First-principles data

formula  space group  functional  result
hexagonal V$_5$Sn$_3$Sb  P6$_3$/mcm  DFT-PBEsol  unit-cell volume 303.5 Å³; number of formula units Z 2; volume per atom 16.86 Å³
tetragonal SrLa$_2$Cu$_2$  P4/mbm  DFT-r2SCAN  volume of the conventional unit cell 286.3 Å³; number of atoms in the cell 10